According to r2SCAN+rVV10 shifted to the HSE06 gap, C8H12Br4CuN6 (space group P21/c) has a calculated absorption edge offset above Eg of 0.04 eV, a direct absorption onset at α = 10 μm⁻¹ of 2.36 eV, a direct absorption coefficient at 589 nm of 0.00 per μm and a theoretical maximum power conversion efficiency of a 0.5 μm thick solar cell from direct absorption of 9.7 %.

At the r²SCAN level, a cadmium atom occupying a zinc lattice site in ordered ZnSnP0.5As1.5 (space group C2) (1/12 substitution) shows a lattice constant a of 13.05 Å, a lattice parameter b of 5.839 Å, a lattice constant c of 5.819 Å, an average of the 4 shortest interatomic distances from the doping site of 2.600 Å and a change in cell volume per atom of 0.987 %.